| formula | symmetry | functional | N(E_F) [per eV per atom] |
|---|---|---|---|
| V2CoSi | Ama2 | r2SCAN | 0.72 |